r2SCAN+U gives Ba4MnO5 (Immm) a cell volume (20 atoms) of 378.8 Å³.

PET-OMAD-S (machine-learned potential) predicts that Cs$_2$BaCdHgS$_4$ (#8) has a unit cell volume of 558.2 Å³ and a number of atoms in the cell of 18.

GFN1-xTB (tight binding) predicts that In$_4$N$_3$Sb (#6) (remark: doubtful: it relaxed to a cell whose proportions differ from the given one's by over 8%) has a cell volume of 155.0 Å³ and a number of atoms in the cell of 8.

PET-OMat-S (machine-learned potential) predicts that LaPtGa$_2$Al (#44) has a volume of the unit cell of 204.1 Å³ and a number of formula units Z of 2.